With MACE-MPA-0 (machine-learned potential), we obtain for Pd2In (Fd-3m) a softest optical mode frequency at q = 0 (negative if unstable) of -84.00 cm-1.
Calculations on CdHg3Te4 (R3m) with DFT (r2SCAN) yield a softest optical mode frequency at q = 0 (negative if unstable) of 17.67 cm-1.
With DFT (r2SCAN), we obtain for strontium hafnate (Cmcm) ((001) in-plane biaxial strain of +3%, no out-of-plane cell relaxation) a softest optical mode frequency at q = 0 (negative if unstable) of 29.21 cm-1, an average electronic part of the relative permittivity of 4.000 and a long-wavelength refractive index n_∞ averaged over polarisation directions of 2.000.
With hybrid DFT (HSE06), we obtain for φ-AgIn2 (I4/mcm) a softest optical mode frequency at q = 0 (negative if unstable) of 52.22 cm-1.
With DFT (r2SCAN), we obtain for cubic caesium cadmium chloride ((001) biaxial strain, ε = +1.5%) a softest optical mode frequency at q = 0 (negative if unstable) of 49.93 cm-1.
Calculations on BaOsO3 (Pm-3m) (at p = 16 GPa) with DFT (LDA) yield a softest optical mode frequency at q = 0 (negative if unstable) of 146.4 cm-1.
Calculations on GeSi2 (Imm2) with DFT (r2SCAN) yield a softest optical mode frequency at q = 0 (negative if unstable) of 111.4 cm-1, a lattice thermal conductivity at 300 K, averaged over x, y and z of 78.08 W/m·K and a mean κ_lat of the monoisotopic crystal at T = 300 K of 87.85 W/m·K.
Calculations on Ta2Nb (I4/mmm) with HSE03+SOC yield a softest optical mode frequency at q = 0 (negative if unstable) of 129.9 cm-1.
With SevenNet-0 (machine-learned potential), we obtain for NbAsS (Immm) (+3% uniaxial strain along [001]) a softest optical mode frequency at q = 0 (negative if unstable) of 61.02 cm-1.
With PET-MAD-S 1.6 (machine-learned potential), we obtain for Sn9Si (R3m) ((0001) biaxial strain, ε = +3%) a softest optical mode frequency at q = 0 (negative if unstable) of 26.96 cm-1.
Calculations on Hf2ZrGeO8 (I-4) with hybrid DFT (HSE06) yield a softest optical mode frequency at q = 0 (negative if unstable) of 104.6 cm-1.
With hybrid DFT (HSE06), we obtain for Li2SrI4 (C2/m) a softest optical mode frequency at q = 0 (negative if unstable) of 28.22 cm-1.